Computed values

compound & symmetry & case & theory & result \\
\hline
Pd₃Br₂Cl₄ & #2 & - & r²SCAN+rVV10 & ρ_calc 4.83 g/cm³; cohesive energy 2.97 eV atom⁻¹ \\
K2AsF5 & Cmcm & - & DFT (r2SCAN) & bulk elastic modulus 30 GPa \\
GeSiO₄ & #82 & - & DFT-PBEsol & E_form -2.28 eV atom⁻¹ \\
NaInSiTe₄ & #82 & element: In & PET-OMAD, harmonic (on a structure that the potential relaxed and DFT didn't) & MLIP-predicted lowest ω_opt(Γ) (< 0 if imaginary) 39 cm^-1; highest Γ-point phonon frequency without LO-TO splitting (machine-learning potential) 349 cm^-1; phonon ω_min over cell-doubling q (ML potential, < 0 if imaginary) 7 cm^-1; largest imaginary phonon frequency from a machine-learning potential (given as negative, 0 if none) -10 cm^-1; phonon ω_max (MLIP) 364 cm^-1 \\
Cs₆PtS₂ & #189 & - & the RPA on the volume (on PBEsol's orbitals) & V0 (RPA) 39.43 Å^3/atom \\
Ba₂AsCl & #156 & - & r²SCAN+rVV10 & mean atomic volume 36.2 Å^3/atom \\
CaAl2Si2-type BaMg₂As₂ & - & - & DFT-PBE & mean atomic volume 27.4 Å^3/atom \\
GeSi₃ & #156 & -1.6% equibiaxial strain in (0001) & WC & hole eff. mass (directional harmonic avg.) 0.212 m₀ \\
Cs₂ZnTi₂O₆ & #20 & - & DFT (r2SCAN) & ρ_calc 4.24 g/cm³; energy relative to competing phases 15 meV per atom; cohesive energy 5.31 eV atom⁻¹ \\
VTe2 & - & sheet, two layers, parallel, Te over Te & rev-vdW-DF2 & maximum atom-resolved spin moment 0.970 μB \\
VNbC & #156 & with the lattice vectors of TaNbC & DFT (r2SCAN) & density of states within about 0.2 eV of the Fermi energy 0.464 states/eV per atom; shear modulus (VRH average) 77.86 GPa; modulus of elasticity (Hill average) 194.2 GPa; elastic stiffness constant C11 291.3 GPa; elastic stiffness constant C12 76.51 GPa; elastic stiffness constant C13 44.11 GPa \\
Si₂Se₃Cl₂ & #44 & - & r²SCAN+D4 & E_form -0.83 eV atom⁻¹ \\